magnesium aluminate (No. 156), at 600 K / r²SCAN / cubic-to-harmonic force ratio in percent at classical thermal displacements: 17 / four-phonon scattering as a percentage of all scattering of heat-carrying phonons: 4
NaBZrO4 (No. 82) / HISS / elastic constant C13: 32.82 GPa / elastic constant C33: 96.54 GPa / elastic constant C44: 22.21 GPa / VRH Poisson's ratio: 0.272 / polycrystalline longitudinal sound velocity: 5.485 km/s / v_t (polycrystal): 3.070 km/s
Nb2PdS6 (C2/m) / r2SCAN + spin-orbit coupling (remark: The undoped crystal's own electrons and holes change the coefficient by 10 μV/K or more up to 10²⁰ per cm³ at 300 K, up to 10²⁰ at 600 K and up to 10²¹ at 900 K, and the second set's often at heavier doping and lower temperature too. Those values, of which some even have their sign reversed, hang on the overlap, and on giving electrons and holes the same relaxation time. r2SCAN can close a real gap. HSE06 gives these bands a gap of 0.01 eV) / thermoelectric power of the undoped crystal along its lowest-resistivity direction at room temperature: -21 μV K⁻¹ / thermoelectric power of the undoped crystal along its lowest-resistivity direction at 600 K: -22 μV K⁻¹ / thermoelectric power of the undoped crystal along its lowest-resistivity direction at 900 K: -20 μV K⁻¹ / zero-doping Seebeck coefficient at room temperature in the second most conductive principal direction: -3 μV K⁻¹ / zero-doping Seebeck coefficient at 600 K in the second most conductive principal direction: -6 μV K⁻¹ / zero-doping Seebeck coefficient at 900 K in the second most conductive principal direction: -13 μV K⁻¹
CuTaS3 (No. 62), at 600 K / r²SCAN / lattice thermal conductivity along the a axis: 1.8 W/(m·K) / lattice contribution to the b-axis thermal conductivity: 7.0 W/(m·K) / phonon thermal conductivity parallel to c: 1.9 W/(m·K)
Bi2O2(SO4) (No. 15), nickel atom occupying a bismuth lattice site (Ni_Bi) / r2SCAN with HSE06 band edges (remark: further charges may be stable) / luminescence band width at room temperature for capture of an electron by the defect with charge 0: 0.65 eV
Cr3TeI6Br (No. 156) / r2SCAN+U+rVV10 / energy above the hull (EAH): 16 meV atom⁻¹ / D_calc: 5.37 g/cc / formation energy with SOC: -0.561 eV/atom
CdMg2O3 (No. 156) / HSE06 / lowest q = 0 optical phonon frequency ν_opt (minus sign if imaginary): 71.27 cm^-1
antifluorite Mg2Si(111)/orthorhombic Ag3PS4(010) junction / r2SCAN+rVV10 / W_sep: 0.82 J/m2 / shortest nearest-neighbor distance across the interface: 2.46 angstrom / interface dipole (ID): -1.46 eV
SnNbS2 (P63/mmc) / r²SCAN / Tc with μ* = 0.10: 1.8 K / Tc with μ* = 0.16: 0.68 K
beta-plutonium sesquioxide / r2SCAN+SOC (remark: doubtful) / calculated band-gap energy: 0.00 eV
Mg2Al4Si5O18 (No. 66), at 600 K / r²SCAN / phonon frequency below which 50% of the heat is carried for a grain size of 100 nm: 76 cm^-1 / phonon frequency below which 90% of the heat is carried for a grain size of 100 nm: 312 cm^-1
Hf2CoP (No. 11) / PBEsol / shear modulus: 93 GPa / E: 237 GPa
AcRh2Sn (No. 166) / r²SCAN / N(E_F): 0.46 per eV per atom
MgZr3As (No. 221) / vdW-DF-cx / formation energy: 0.01 eV/atom
NiCu7 (No. 225) / r²SCAN / formation energy: 0.01 eV/atom
Mn2P5O15 (No. 13) / HSE06 / calculated band-gap energy: 0.10 eV
BaGa2SiSe6 (No. 1) / r2SCANh / electronic contribution to the dielectric constant: 5.80 / minimum optical phonon frequency at q = 0: 48 cm^-1 / highest Γ-point phonon frequency including LO–TO splitting: 453 cm^-1
MgNi4Al3 (No. 166) / r²SCAN / formation energy: -0.54 eV/atom
Ni3VO5 (No. 2) / r2SCAN+U (remark: the magnetic order is undecided) / largest site-resolved magnetic moment: 1.70 μB / magnetisation μ_0M: 0.26 T / E(lowest non-FM order) − E(FM): -44 meV per magnetic atom
Li2CaPuS4 (No. 119) / r2SCAN shifted to the HSE06 gap / real part of the refractive index at 589 nm with the electric field perpendicular to c: 2.84 / refractive index n in the crystallographic c direction at λ = 589 nm: 3.01
BiP (C2/m) / r2SCAN+rVV10 / average partial charge on bismuth by Bader partitioning: 0.26 e / average partial charge on phosphorus by Bader partitioning: -0.26 e
BaPdSb (No. 187) / r2SCAN-L / DOS within ~0.2 eV of E_F: 0.694 states/eV per atom / mean carrier speed at the Fermi energy: 4.211 10⁵ m/s
alpha-alumina, temperature: 300 / Boltzmann equation in r2SCAN / r²SCAN-calculated mean κ_ph at room temperature: 36.5 W/(m·K) / lattice thermal conductivity along the least conductive direction at room temperature (BTE, r2SCAN): 35.35 W/(m·K) / highest-to-lowest directional ratio of lattice thermal conductivity κ_l at room temperature obtained by solving the BTE with r2SCAN force constants: 1.10 / average relative linewidth ⟨Γ/ω⟩ at room temperature from the r2SCAN phonon Boltzmann equation: 0.72 % / off-diagonal share of the lattice thermal conductivity at room temperature from r2SCAN Boltzmann transport: 1.67 %; vs observed: thermal conductivity 30 W/(m K) (sapphire (α), 300 K)
Ba3NiRu2Ir3As6 (No. 22), -1.2% biaxial strain in the (100) plane / PBEsol / average volume per atom: 20.3 Å^3/atom
HfCoRhCu (No. 47) / r²SCAN / N(E_F): 0.39 per eV per atom
lanthanum oxysulfate (No. 15), lithium interstitial (Li_i), in the growth that favours it most / r2SCAN with HSE06 band edges (remark: further charges may be stable) / formation energy at the VBM for charge state +1: -1.57 eV
Ta5Cr (No. 12), (100) surface plane, 9.7 Å film / LDA / electron work function: 3.54 eV
YCu6O8 (Fm-3m) / r²SCAN / elastic constant C11: 196 GPa / elastic constant C12: 118 GPa / elastic constant C44: 50.1 GPa
La5Rh2Ag (I4/mcm) / r²SCAN / average volume per atom: 28.6 Å^3/atom
Ti5Pt6Zn (No. 71) / r²SCAN / Ti 3d PDOS at E_F (states/eV/Ti atom): 1.03 / Pt 5d PDOS at E_F (states/eV/Pt atom): 0.27 / Zn 3d PDOS at E_F (states/eV/Zn atom): 0.017
orthorhombic copper(II) sulfide (No. 63) / r²SCAN / vibrational free energy F_vib at T = 50 K: 37 meV atom⁻¹ / vibrational free energy F_vib at T = 100 K: 32 meV atom⁻¹ / vibrational free energy F_vib at T = 200 K: 14 meV atom⁻¹ / vibrational free energy F_vib at T = 298 K: -15 meV atom⁻¹ / vibrational free energy F_vib at T = 600 K: -145 meV atom⁻¹ / vibrational free energy F_vib at T = 1000 K: -376 meV atom⁻¹
Sc5SbTe4 (Immm) / r2SCAN+rVV10 (remark: metallic, and in good metals electrons carry most of the heat) / Pugh's ductility index (B/G): 1.94 / longitudinal sound velocity v_L: 4.57 km/s / transverse wave speed c_T: 2.52 km/s / mean sound speed: 2.81 km/s / Debye temperature T_D: 286 K / minimum lattice thermal conductivity κ_min: 0.62 W/(m·K)